1. Zr2TiCo3Cu6 (Fmmm), (001) plane strained biaxially by -1.6%: EAM (force field) (remark: doubtful: it relaxed to a cell whose proportions differ from the given one's by over 8%) V/N 13.1 Å^3/atom
2. Zr4InC2As (P-6m2): DFT-r2SCAN V/N 17.5 Å^3/atom